Simulation summary

crystal & symmetry & theory & result \\
\hline
RhRuEuGe$_2$ & I$\bar{4}$m2, no. 119 & DFT (r2SCAN) & 4d orbital population per Rh atom (occupied states) 8.3; E$_F$-referenced center of mass of the occupied Rh 4d partial DOS -2.81 eV; 4s orbital population per Ge atom (occupied states) 1.3; E$_F$-referenced center of mass of the occupied Ge 4s partial DOS -9.23 eV; 4p orbital population per Ge atom (occupied states) 2.7; E$_F$-referenced center of mass of the occupied Ge 4p partial DOS -3.42 eV \\
CsCl-type CuY & - & DFT (r2SCAN) & net magnetization 0.00 Bohr magnetons per atom \\